Simulation summary

With DFT (r2SCAN), we obtain for BiSb7O14 (P1) a cell volume of 325.0 Å³ and a number of formula units Z of 1.
With r2SCANh, we obtain for MnTiO4 (Cmmm) a cell volume (Z = 2) of 116.6 Å³ and a volume per atom of 9.720 Å³.
With DFT (PBEsol), we obtain for ZrNb₂N₃ (P-3m1) a cell volume (6 atoms) of 65.31 Å³ and a volume per atom of 10.88 Å³.
With r2SCAN+rVV10, we obtain for Ag6SnF12 (R-3) a cell volume (hexagonal axes) of 844.7 Å³ and a number of formula units Z of 3.
With DFT-LDA, we obtain for VPdAs (P-62m) a cell volume (Z = 3) of 129.2 Å³.
With DFT (PBEsol), we obtain for GePbN₂O (Cm) a cell volume of 168.2 Å³ and a number of formula units Z of 2.
With DFT (r2SCAN), we obtain for TlYS₂ (P-3m1) a cell volume of 106.3 Å³ and a number of formula units Z of 1.
With GFN1-xTB (tight binding), we obtain for Zr₂S (Cmcm) a cell volume of 297.6 Å³ and a number of formula units Z of 4.
Calculations on Cu3Au-type TiIr₃ with DFT-LDA yield a cell volume (4 atoms) of 55.08 Å³.
With DFT (r2SCAN), we obtain for Zn₃TaNb₂F₁₈ (Immm) a cell volume (48 atoms) of 766.1 Å³ and a volume per atom of 15.96 Å³.
Calculations on PdSnS₄ (C2/m) with vdW-DF2 yield a cell volume of 278.6 Å³ and a number of formula units Z of 2.
With r2SCAN+U+rVV10, we obtain for TiV₂I₆ (P-31m) a cell volume (9 atoms) of 298.7 Å³.
Calculations on Zr₄Nb₂C₃As₃ (C2/c) with DFT (r2SCAN) yield a cell volume of 752.6 Å³, a number of formula units Z of 4 and a volume per atom of 15.68 Å³.
Calculations on FeCo₂Ir (Fm-3m) with DFT (r2SCAN) yield a cell volume of 198.2 Å³ and a number of atoms in the cell of 16.
Calculations on Y₃NiPd₂Tl₃ (P-62m) with DFT (r2SCAN) yield a cell volume of 193.4 Å³ and a number of atoms in the cell of 9.
With DFT (PBEsol), we obtain for W₅SiN₆ (P3m1) a cell volume (12 atoms) of 133.7 Å³.
With DFT (r2SCAN), we obtain for Y₃ScZn₂ (Pmc2₁) a cell volume of 293.4 Å³, a number of formula units Z of 2 and a volume per atom of 24.45 Å³.
With hybrid DFT (HSE06), we obtain for Ca₂Li₂SeTeF₂ (P4mm) a cell volume (8 atoms) of 148.2 Å³.
With PET-OMat-S (machine-learned potential), we obtain for SrPdCu₄ (P-6m2) a cell volume of 99.92 Å³ and a number of formula units Z of 1.
Calculations on MgCd2Se2Te (Cm) with r2SCAN+rVV10 yield a cell volume (Z = 2) of 357.8 Å³.
With MACE-MPA-0+D3(BJ) (machine-learned potential), we obtain for IrSeBr (Pmmn) (remark: doubtful: it relaxed to a cell whose proportions differ from the given one's by over 8%) a cell volume (Z = 2) of 136.7 Å³.
With DFT (r2SCAN), we obtain for Fe₉Al (P4/nmm) a cell volume (Z = 2) of 239.0 Å³.
Calculations on cubic calcium metagermanate perovskite with DFT (r2SCAN) yield a cell volume (5 atoms) of 52.00 Å³.
Calculations on HfSiC₂ (Pmm2) with r2SCAN+rVV10 yield a cell volume (4 atoms) of 49.41 Å³.